Crystal	Space group	Case	Theory	Remark	Result
Fr2TcF6	P-3m1	-	r2SCAN	-	volume 20 Å³/atom
Re2GaC	P63/mmc	-	rev-vdW-DF2	doubtful: it includes the strain energy of another functional's geometry	formation energy 0.3 eV/atom
Te in place of Si at the interface of TiSi(010) on Si(110)	-	1.59×10¹⁴ per cm²	r2SCAN	an idealized interface; this method failed its lab check	shift of the electron barrier (doped less clean) -0.12 eV
MgBe2S3	Cc	substitutional lithium on the magnesium site (Li_Mg), in the growth that favours it most	r²SCAN with HSE06 band edges	-	formation energy with Fermi level in mid gap -0.22 eV
KTlBeBr4	P21/m	-	r²SCAN+rVV10	-	electron density of states mass 2.7 m_e; effective density of conduction states at 300 K 1.1e+20 per cm³; distance to the next conduction band 0.01 eV; hole mass 1.8 m_e; hole density of states mass 2.6 m_e; effective density of valence states at 300 K 1e+20 per cm³
tantalum diarsenide (TaAs2)	C2/m	CB electrons	HSE06 + spin-orbit coupling	-	Seebeck coefficient at 600 K (doping 1e+18 per cm³) -28 μV/K; Seebeck coefficient at 600 K (doping 1e+19 per cm³) -35 μV/K; Seebeck coefficient at 600 K (doping 1e+20 per cm³) -83 μV/K; Seebeck coefficient at 600 K (doping 1e+21 per cm³) -49 μV/K
dibarium germanate (Ba2GeO4)	P21/c	substitutional aluminum on the germanium site (Al_Ge)	r²SCAN with HSE06 band edges	further charges may be stable	unpaired electrons (charge 0) 1; unpaired electrons (charge -1) 0.00
Sr2Ag7	Cmcm	-	r2SCAN	-	mean Bader charge (Sr) 1.36 e; mean Bader charge (Ag) -0.39 e
Mo3S5Te	Cm	-	BEEF-vdW	-	computed band gap 1.0 eV
BaCaPt2Sn4	Amm2	-	r2SCAN	-	colour CIELAB (L*) 73; colour CIELAB (a*) 0.00; colour CIELAB (b*) 0.00; colour CIELAB (C*) 0.00
NiPdAs	P-62m	-	r2SCAN	-	plasma frequency 3.99 eV; rms Fermi velocity 3.69 ×10⁵ m/s; resistivity times mean free path 12.8 ×10⁻¹⁶ Ω m²; lowest plasma frequency 3.94 eV; highest plasma frequency 4.11 eV; resistivity times mean free path along best axis 12.0 ×10⁻¹⁶ Ω m²
Sr2Cu2CoO2S2	I4/mmm	(100) surface, 7.6 Å film	HSE06	doubtful	computed band gap 1.1 eV
Rb3K3PuBr8	R-3m	-	r²SCAN+U	-	energy above hull 0.0 meV/atom; density 3.40 g/cm³
Ti3Se2S4	C2/m	at 4 GPa	HISS	doubtful	computed band gap 0.4 eV
C16H24N6O6S2	P-1	-	r²SCAN+rVV10	-	electron effective mass 2.90 m_e
Ca2In2S5	P-3m1	-	r²SCAN + spin-orbit coupling	The undoped crystal's own electrons and holes change the coefficient by 10 μV/K or more up to 10¹⁸ per cm³ at 900 K, and the second set's often at heavier doping and lower temperature too. Those values hang on the gap, and on giving electrons and holes the same relaxation time. r2SCAN usually makes a gap too narrow. HSE06 gives these bands a gap of 1.64 eV	undoped carriers of each sign (600 K) 8.2e+14 per cm³; undoped carriers of each sign (900 K) 5.6e+16 per cm³
YZrPd4Al2	P-6m2	-	r2SCAN	-	states at the Fermi level 0.62 per eV per atom
NbNiAl	Imma	-	r2SCAN	-	elastic constant (C44) 123 GPa; elastic constant (C55) 98.8 GPa; elastic constant (C66) 119 GPa
Na4MgGe2S6	C2	-	HSE06	-	computed band gap 3.6 eV
MgRh2P	Pnma	-	r2SCAN	-	plasma frequency 3.65 eV; rms Fermi velocity 4.54 ×10⁵ m/s; resistivity times mean free path 17.5 ×10⁻¹⁶ Ω m²; lowest plasma frequency 2.58 eV; highest plasma frequency 4.24 eV; resistivity times mean free path along best axis 12.8 ×10⁻¹⁶ Ω m²
Co(NH3)3(CN)3	R-3	-	r²SCAN+rVV10	-	energy above hull 64 meV/atom; cohesive energy 4.29 eV/atom; density 1.77 g/cm³
LaY2Ni2B2N3	I4/mmm	-	r2SCAN	-	wavelength (dip in reflectance) 600 nm; reflectance (dip in reflectance) 26 %
ThPtSn	F-43m	temperature: 300	Boltzmann equation in the hybrid HSE06	-	mean lattice thermal conductivity at 300 K by the Boltzmann equation in HSE06 5.78 W/(m K); lattice thermal conductivity in its worst direction at 300 K by the Boltzmann equation in HSE06 5.78 W/(m K); ratio of the best direction's lattice thermal conductivity to the worst's at 300 K by the Boltzmann equation in HSE06 1.00; mean width of the phonons, as a share of their frequency, at 300 K by the Boltzmann equation in HSE06 0.90 %; share of the lattice thermal conductivity that is tunnelling between modes at 300 K by the Boltzmann equation in HSE06 2.00 %
Y5Pt6	Cmmm	-	r2SCAN	-	electrons per atom (filled shells, Y 4d) 1.9; band centre from the Fermi level (filled shells, Y 4d) -2.87 eV; electrons per atom (filled shells, Pt 5d) 9.0; band centre from the Fermi level (filled shells, Pt 5d) -3.42 eV